With r²SCAN, we obtain for Fe2Co5 [P-1] an elastic constant (C44) of 123 GPa, an elastic constant (C55) of 96.5 GPa, an elastic constant (C66) of 96.6 GPa, an elastic constant (C14) of 2.0 GPa, an elastic constant (C15) of 0.0 GPa and an elastic constant (C16) of -0.9 GPa.
With r²SCAN+rVV10, we obtain for GaRhO3 [Cmc21] a bulk over shear modulus of 1.73, a longitudinal sound speed of 5.45 km/s, a transverse sound speed of 3.11 km/s, a mean sound speed of 3.46 km/s, a Debye temperature of 468 K and a minimum lattice thermal conductivity of 1.3 W/(m K).
Calculations on La3Pt2AgIn3 [P-62m] with r²SCAN yield a field gradient Vzz (La) of -6.91 ×10²¹ V/m², a field gradient's asymmetry (La) of 0.38, a quadrupole coupling size (La) of 34.4 MHz, a highest NQR line (La) of 7.27 MHz, a field gradient Vzz (Ag) of 2.33 ×10²¹ V/m² and a field gradient's asymmetry (Ag) of 0.00.
Calculations on Cs3PbCd2Cl9 [P-3m1] with r²SCAN+rVV10 yield an energy above hull of 8 meV/atom, a cohesive energy of 3.18 eV/atom, a density of 4.16 g/cm³ and a formation energy with spin-orbit coupling of -1.829 eV/atom.
Calculations on AuAg2In [Pmmm] with LDA (remark: doubtful: it includes the strain energy of another functional's geometry) yield a formation energy of -0.10 eV per atom.
Calculations on Ca3PdIn3Si2 [P-62m] with r²SCAN yield an interband ε2 (3 eV) of 14 and an interband ε2 (5 eV) of 5.4.
Calculations on CaCoPtO6 [P312] with optB88-vdW yield a net magnetic moment of 0.32 μB per atom.
Calculations on Sc3NiCu2 [Cmmm] ((001)-plane biaxial strain: +1.5%) with r²SCAN yield a lowest optical phonon at the zone centre (negative if imaginary) of 40.98 cm⁻¹.
With r²SCAN, we obtain for the (112) surface of alpha-CsHF2 [I4/mcm] (ending in F over Cs2H2F2, from the bulk band edges) a surface electron affinity of 0.07 eV.
With r²SCAN, we obtain for GeO2 [I4/m] an energy above hull of 67 meV/atom, a cohesive energy of 4.94 eV/atom and a density of 5.10 g/cm³. In experiments on GeO2 (phase not stated), the density is 4.3 g/cm³. In experiments on GeO2 (tetragonal, P42/mnm), the cohesive energy is 4.9919 eV per atom (0 K).
With r²SCAN + SOC, we obtain for p-type carriers in ScNb3(PO4)6 [R3] (remark: The holes are so heavy that they may hop rather than move in bands, which the calculation assumes) a Seebeck coefficient at 300 K (doping 1e+18 per cm³) of 768 μV/K, a Seebeck coefficient at 300 K (doping 1e+19 per cm³) of 570 μV/K, a Seebeck coefficient at 300 K (doping 1e+20 per cm³) of 371 μV/K and a Seebeck coefficient at 300 K (doping 1e+21 per cm³) of 169 μV/K.
With r²SCAN+rVV10, we obtain for amorphous Si67Al33 oxynitride with 65% N (remark: a learned potential made the glass) a harmonic heat capacity (100 K) of 0.188 J/(g K), a harmonic heat capacity (150 K) of 0.346 J/(g K), a harmonic heat capacity (200 K) of 0.491 J/(g K), a harmonic heat capacity (250 K) of 0.615 J/(g K), a harmonic heat capacity (300 K) of 0.720 J/(g K) and a harmonic heat capacity (400 K) of 0.873 J/(g K).
Calculations on NbCu2 [P6/mmm] with r²SCAN yield a mean Bader charge (Nb) of 0.90 e and a mean Bader charge (Cu) of -0.45 e.
With r²SCAN+rVV10, we obtain for Ca5As4 [Cmce] an elastic constant (C11) of 104 GPa, an elastic constant (C12) of 22.8 GPa, an elastic constant (C13) of 23.7 GPa, an elastic constant (C22) of 106 GPa, an elastic constant (C23) of 30.3 GPa and an elastic constant (C33) of 103 GPa.
With r²SCAN, we obtain for ordered Cs0.5Na0.5VO3(010) [C2/c] a surface ionization energy of 6.55 eV.
With r²SCAN, we obtain for Mg3IrAg2 [Cmmm] a mean Bader basin volume (Mg) of 5.7 Å³, a mean Bader basin volume (Ir) of 31.0 Å³ and a mean Bader basin volume (Ag) of 26.3 Å³.